compound; space group; system; functional; remark; result
ZnSnSbAs; I212121, no. 24; for T = 300 K; r²SCAN+rVV10; -; "median free path (heat carriers) 180 nm; median speed (heat carriers) 2.1 km/s; median lifetime (heat carriers) 88 ps"
Bi3TiSbO9; P21, no. 4; -; DFT (r2SCAN); -; "strongest infrared line 251 cm-1; strongest infrared line's intensity 1493 km/mol; total infrared intensity 16860 km/mol; highest polar longitudinal frequency 841 cm-1"
Fr3CrH6; Fm-3m; -; DFT (r2SCAN); -; "mean Bader charge (Fr) 0.80 e; mean Bader charge (Cr) 1.26 e; mean Bader charge (H) -0.61 e"
lithium nickel oxide; P21/c, no. 14; -; DFT (r2SCAN); -; net moment 0.25 μB per atom
PtIrBr7; Fddd; -; r²SCAN+rVV10; -; volume 27.0 Å³ per atom
Eu2Si; Pnma, no. 62; -; DFT (r2SCAN); -; "plasma frequency 0.71 eV; rms Fermi velocity 1.60 ×10⁵ m/s; resistivity times mean free path 175 ×10⁻¹⁶ Ω m²; lowest plasma frequency 0.66 eV; highest plasma frequency 0.80 eV; resistivity times mean free path along best axis 160 ×10⁻¹⁶ Ω m²"
B2 NiMn; Pm-3m; -; DFT (r2SCAN); -; net moment 2.39 μB per atom
HfWGa; Pmmn, no. 59; -; DFT (r2SCAN); -; "mean Bader basin volume (Hf) 15.8 Å³; mean Bader basin volume (W) 17.9 Å³; mean Bader basin volume (Ga) 18.6 Å³"
BaLa2Cr2TiO9; Cmmm, no. 65; -; r²SCAN+U; -; "bulk over shear modulus 1.65; longitudinal sound speed 7.27 km/s; transverse sound speed 4.21 km/s; mean sound speed 4.67 km/s; Debye temperature 607 K; minimum lattice thermal conductivity 1.7 W/(m K)"
Ti3Nb3Sb2; Pmm2, no. 25; -; DFT (r2SCAN); metallic, and in good metals electrons carry most of the heat; "bulk over shear modulus 3.56; longitudinal sound speed 5.14 km/s; transverse sound speed 2.32 km/s; mean sound speed 2.62 km/s; Debye temperature 297 K; minimum lattice thermal conductivity 0.79 W/(m K)"
(NH4)2HAsO4; P21/c, no. 14; -; hybrid DFT (HSE06); -; "calculated least direct gap 6.10 eV; calculated band gap with spin-orbit coupling 6.10 eV"
V5Mo4Rh; P4/mmm; -; DFT (PBEsol); -; bulk modulus 244 GPa
Ca3Co2O5; Amm2, no. 38; -; r²SCAN+U; -; energy of formation -2.41 eV per atom
Fe2O; P-3m1, no. 164; -; mBEEF; -; volume 10.5 Å³ per atom
ZnSbF5; C2/c, no. 15; -; r²SCAN shifted to the HSE06 gap; -; "refractive index at long wavelengths 1.61; electronic permittivity 2.61; refractive index at 589 nm 1.64; birefringence at long wavelengths 0.065; birefringence at 589 nm 0.069; Abbe number 40"
tribarium silicate; I4/mcm, no. 140; -; DFT (PBEsol); without LO-TO splitting; top optical phonon 878 cm⁻¹